| crystal | symmetry | method | remark | result |
|---|---|---|---|---|
| FrAu | Pm-3m | r²SCAN | - | electron density of states mass 0.51 m_e; effective density of conduction states at 300 K 9.1e+18 per cm³; distance to the next conduction band 3.36 eV; hole mass 0.28 m_e; hole density of states mass 0.27 m_e; effective density of valence states at 300 K 3.4e+18 per cm³ |
| amorphous C46Si23H17N14 at 1.939 g/cm³ | - | r2SCAN+rVV10 | a learned potential made the glass | Young's modulus 109.369 GPa; mean coordination 3.262; mean bond length 1.697 Å; formation energy 0.074 eV/atom; pressure -2.603 GPa |